Computed values

Task: estimate the revPBE+D3(BJ) result for AlB5N6 in P-6m2.
Answer: unit cell volume (Z = 1) 116.3 Å³

Task: estimate the PET-MAD-S 1.6 (machine-learned potential) result for Zr2MoPd in P4/mmm.
Answer: conventional cell volume 74.93 Å³ and number of formula units Z 1

Task: estimate the rev-vdW-DF2 result for LuNO2Cl2 in Amm2.
Answer: cell volume V 238.2 Å³ and number of formula units Z 2

Q: What does rVV10 give for TaSi3C2Ge2 in P3m1?
A: The cell volume is 125.6 Å³ and the number of atoms in the cell is 8.

Task: estimate the DFT-PBE result for Co in I4/mmm.
Answer: unit cell volume 22.21 Å³, number of atoms in the cell 2 and volume per atom 11.10 Å³

Q: What does r2SCAN+rVV10 give for ScLuRb2O4 in Pmma?
A: The unit cell volume (16 atoms) is 244.5 Å³.

Q: What does DFT-r2SCAN give for MnMgF4 in C2/c?
A: The volume of the unit cell (24 atoms) is 273.3 Å³.

Q: What does SevenNet-0 (machine-learned potential) give for AgCa2LiP2 in P-6m2?
A: The volume of the conventional unit cell is 121.9 Å³ and the number of atoms in the cell is 6.